DFT results

Formula; Space group; System; Method; Remark; Result; measured
Ag1 Al5(10-10); P-3m1, no. 164; 7.4 Å thick; r2SCAN+SOC; doubtful; electronic DOS in a window of about ±0.2 eV centered on the Fermi energy 0.340 states/eV per atom; -
C17H22O5S; P1, no. 1; pressurized to 3 GPa; optB86b-vdW; -; computed lowest direct bandgap 3.023 eV; -
Ir1 Ni1 Rh1 Zr1; Pmmm, no. 47; -; r2SCAN meta-GGA; -; net magnetic moment μ 0.1 Bohr magnetons per atom; -
Al3 Fe1 Sn2 Zr3; P-62m, no. 189; -; r2SCAN meta-GGA; -; net magnetic moment μ 0.0 Bohr magnetons per atom; -
Bi1 Fe1 O6 Sb1; P312, no. 149; temperature: 300 K; r2SCAN+U; -; "frequency below which phonons contribute 50% of κL 57 cm⁻¹; frequency below which phonons contribute 90% of κL 199 cm⁻¹"; -
Co1 Ni3 V4; P4/mmm, no. 123; -; r2SCAN meta-GGA; -; electronic DOS in a window of about ±0.2 eV centered on the Fermi energy 1.352 states/eV per atom; -
GaAlSb2; I-42d; -; PET-OMAD-S (machine-learned potential); -; V/N 29 A^3/atom; -
Mg2NiIrAs2; Ibam; -; r2SCAN meta-GGA; -; "magnitude of CQ(Ni) 8.90 MHz; frequency of the uppermost Ni NQR line 4.62 MHz; electric field gradient (EFG) Vzz at arsenic nuclei -10.6 ×10²¹ V/m²; asymmetry parameter of the electric field gradient at As 0.23; magnitude of CQ(As) 80.0 MHz; frequency of the uppermost As NQR line 40.3 MHz"; -
Ge1 Ni2; P-1, no. 2; -; r2SCAN meta-GGA; -; "electric field gradient (EFG) Vzz at germanium nuclei -8.17 ×10²¹ V/m²; asymmetry parameter of the electric field gradient at Ge 0.35; magnitude of CQ(Ge) 38.7 MHz; frequency of the uppermost Ge NQR line 6.39 MHz"; -
orthorhombic Bi2Se3; Pnma, no. 62; -; HSE06 hybrid DFT; -; "computed minimum direct energy gap 1.53 eV; computed energy gap including spin-orbit interaction 0.99 eV; computed direct gap Eg,dir with spin-orbit coupling included 0.99 eV"; Bi2Se3 (tetradymite, R-3m): band gap = 0.27 eV (298 K)
Ba2In5P5; Pnma; (001) surface, ending in P over In, from the bulk band edges; HSE06 hybrid DFT; -; E_vac − E_VBM 4.7 eV; -
As2 La4 P1 Se1; P2/m, no. 10; -; r2SCAN+rVV10; -; "bare conduction-electron plasma energy Ep 3.33 eV; lowest volume plasmon energy Ep 1.05 eV; width of the transparency window above the plasmon 0.38 eV; solar absorptance of an opaque sample 67 %; visible light transmittance of a 10 nm film 50 %; spectral width of the hyperbolic regime 0.00 eV"; -
RhTiF6; P-1; -; r2SCAN+U; -; mean Rh spin moment together with the spin it induces in its surroundings 1 Bohr magnetons; -
Pu3SeBr7; P3m1; -; r2SCAN+rVV10; -; "energy above the hull (EAH) 75 meV per atom; crystal binding energy relative to isolated atoms 4.06 eV atom⁻¹; mass per unit volume 5.81 g/cm^3; formation energy E_f calculated with spin–orbit coupling (SOC) -1.830 eV atom⁻¹"; -
Cr3 Mn1 O8; Cmc2_1, no. 36; -; r2SCAN+U; -; CBM effective mass 7.00 m₀; -
ordered Cd0.5Hg0.5P2; F222, no. 22; -; PET-OMAD-S (machine-learned potential); -; compression modulus 49 GPa; -